1. AlMoO$_{7}$V (space group Pnma): r2SCAN energy above the convex hull 1 meV atom⁻¹, E$_{coh}$ per atom 5.92 eV per atom, mass density 3.38 g/cm^3
2. BiO$_{19}$Ta$_{7}$ (space group P-6c2): r2SCAN shear modulus of elasticity 36 GPa, Young's modulus E 101 GPa
3. PmAlH6 (space group R-3m): r2SCAN CBM effective mass 0.31 mₑ
4. O$_{6}$PbSnTi$_{2}$ (space group Amm2), biaxially strained by +2.4% in the (001) plane: PBEsol computed smallest valence-to-conduction band gap at the same k-point 1.059 eV
5. BiNbO$_{4}$ (space group Cmc2$_{1}$), p-type transport: HSE06+SOC Seebeck coefficient α for a doping density of 1e+18/cm³ at 900 K 845 μV K⁻¹, Seebeck coefficient α for a doping density of 1e+19/cm³ at 900 K 647 μV K⁻¹, Seebeck coefficient α for a doping density of 1e+20/cm³ at 900 K 449 μV K⁻¹, Seebeck coefficient α for a doping density of 1e+21/cm³ at 900 K 251 μV K⁻¹
6. Lu$_{5}$Si$_{3}$ (space group P6$_{3}$/mcm): r2SCAN imaginary part of the interband dielectric function at 3 eV 13, imaginary part of the interband dielectric function at 5 eV 7.5
7. BaLaAu3 (space group Cmcm): r2SCAN spectral width of the indefinite-permittivity range 0.00 eV, mean ε2 over 800–2500 nm (interband only, no Drude term) 31
8. N$_{2}$OSrW (space group P1), C$_{\mathrm{N}}$, Wyckoff 1a, (x, y, z) = (1.0, 0.03, 0.5), μ$_{i}$ fixed by the compound's decomposition products: r2SCAN with HSE06 band edges defect formation energy at the valence band maximum (q = 0) 3.19 eV, defect formation energy at the valence band maximum (q = -1) 3.89 eV
9. (100)-oriented HgS$_{2}$Zn surface (space group Pmc2$_{1}$), HgS-terminated, with ZnS beneath, from the bulk band edges: r2SCAN VBM depth below vacuum 5.78 eV
10. C$_{12}$H$_{20}$ (space group P-1): HSE06 computed band gap E$_{g}$ 5.03 eV
11. GeV2O6 (space group P-1), at 300 K: r2SCAN+U Λ$_{median}$ of heat-carrying phonons 35 nm, κ-weighted median phonon speed 4.2 km/s, median heat-carrier lifetime 7.4 ps
12. beta-Ni$_{3}$Sb (space group Fm-3m): r2SCAN wavelength of the dip in reflectivity 510 nm, R$_{min}$ at the reflectivity dip 35 %
13. AlInSb$_{2}$ (space group I-42d): r2SCAN+rVV10 and r2SCAN position of the strongest Raman peak 306 1/cm, integrated intensity of the strongest Raman line as a percentage of the total 20, Raman efficiency (strongest line) 2100 ×10⁻⁹ per cm per sr, differential Raman cross section per unit volume summed over all lines 11000 ×10⁻⁹ per cm per sr, average electronic dielectric constant 12.02
14. CdSe (space group R3m): r2SCAN mass density 5.506 g/cm^3, mean NN distance 2.655 Å, lattice constant a 4.340 Å, unit cell dimension c 53.09 Å, mean Se-site bond distance (CN = 4) 2.656 Å [experiment: CdSe (hexagonal, P63mc): density = 5.67 g/cm³]
15. RuNbO4 (space group C2/m): r2SCAN (remark: the magnetic order is undecided) largest local moment 0.60 μ_B, spontaneous magnetization 0.00 T, abs((N_↑ − N_↓)/(N_↑ + N_↓)) at E$_{F}$ 0.00 %, energy of the lowest non-ferromagnetic order relative to the ferromagnetic state -1 meV per magnetic atom
16. CaPtSn (space group P-62m): r2SCAN atomic volume 22.1 Å³ per atom